First-principles data

Formula  Symmetry  Case  Theory  Result
GaHS  P1  Al at the Ga position (site 2 of 2), 1 in 8  LDA  calculated width of the largest electronic gap close to EF 2.106 eV; calculated HOMO-LUMO energy gap ΔEHL 2.106 eV
Ni4Cu5Sn3  P3m1  on the lattice of Ni4Cu5Al3  HSE03  calculated Eg 0.0 eV